DFT results

| Formula | Space group | Case | Method | Remark | Result |
|---|---|---|---|---|---|
| barium silver gold oxide Ba5Ag2AuO | Cmc2_1 | - | r2SCAN | - | mean atoms-in-molecules (AIM) basin volume for Ba 34.5 Å³; mean atoms-in-molecules (AIM) basin volume for Ag 50.2 Å³; mean atoms-in-molecules (AIM) basin volume for Au 47.4 Å³; mean atoms-in-molecules (AIM) basin volume for O 19.3 Å³ |
| AgMg(110) on AlN(11−20) (wurtzite structure) | - | - | r2SCAN+rVV10 with HSE06 band edges | - | electron barrier height 2.79 eV |
| GdMnSbO6 | P312 | - | r2SCAN+U | - | in-plane electron effective mass m*_ab 8.9 m0; electron m* (∥ c) 8.4 m0 |
| BaNdZn3GaO7 | P6_3mc | - | r2SCAN | - | average QTAIM charge of Ba 1.61 e; average QTAIM charge of Nd 2.23 e; average QTAIM charge of Zn 1.26 e; average QTAIM charge of Ga 1.89 e; average QTAIM charge of O -1.36 e |
| bismuth manganese oxide Bi3MnO7 | Pm | - | r2SCAN+U | - | mean atoms-in-molecules (AIM) basin volume for Bi 17.3 Å³; mean atoms-in-molecules (AIM) basin volume for Mn 7.0 Å³; mean atoms-in-molecules (AIM) basin volume for O 13.3 Å³ |
| cesium sodium manganese oxide Cs2NaMnO4 | P2_1/m | - | r2SCAN+U | - | onset of opposite-spin states below the top of the valence band 1.20 eV; opposite-spin CBM relative to the overall CBM 0.73 eV |
| La-Rh-Ir-Pt compound La6RhIrPt2 | R3 | - | r2SCAN | - | E_form -0.86 eV/atom |
| gadolinium titanium oxide Gd2TiO5 | P2_1/c | T = 300 K | r2SCAN | - | lattice thermal conductivity along the a axis 2.5 W/mK; κ_ph ∥ b 3.5 W/mK; κ_L,c 2.7 W/mK |
| Ti-Cu-Pd-Zn compound Ti8CuPdZn2 | I4/mmm | - | PBEsol | - | mean atomic volume 15.5 Å3/atom |
| AgZnPS4(100) | I-4 | - | r2SCAN+rVV10 | - | surface ionization potential (IP) 6.32 eV |
| BaLaCuTeS2 | Cmcm | holes | r2SCAN+SOC | The undoped crystal's own electrons and holes change the coefficient by 10 μV/K or more up to 10¹⁸ per cm³ at 900 K, and the second set's often at heavier doping and lower temperature too. Those values hang on the gap, and on giving electrons and holes the same relaxation time. r2SCAN usually makes a gap too narrow. HSE06 gives these bands a gap of 1.60 eV | Seebeck coefficient α for a doping density of 1e+18/cm³ at 900 K 646 uV/K; Seebeck coefficient α for a doping density of 1e+19/cm³ at 900 K 465 uV/K; Seebeck coefficient α for a doping density of 1e+20/cm³ at 900 K 269 uV/K; Seebeck coefficient α for a doping density of 1e+21/cm³ at 900 K 97 uV/K |
| ordered RbBa0.5Sr0.5Cl3 | P2_1/c | - | r2SCAN+SOC | - | valence-band spin splitting Δ_v 0.00 meV; valence-band linear Rashba/Dresselhaus spin-splitting coefficient 0.00 eV Å; conduction-band spin splitting 0.00 meV; k-linear conduction-band spin-splitting coefficient 0.00 eV Å |